At the r2SCAN level, Ag2HgGeS2Te2 (C2, #5) shows a cell volume V (Z = 2) of 433.7 Å³.

At the PBE0 level, TiRh3 (Pm-3m, #221) shows a unit-cell volume of 55.00 Å³, a number of formula units Z of 1 and a volume per atom of 13.75 Å³.